formula & space group & functional & maximum thickness-shear-mode (TSM) coupling coefficient k² [%] & largest effective transverse piezoelectric coefficient of a clamped film [C m⁻²] & maximum energy harvesting figure of merit [GPa] \\
\hline
rhombohedral GeTa$_{3}$(PO$_{4}$)$_{6}$ & R3, no. 146 & PBEsol+U & 0.8 & 0.15 & 0.27 \\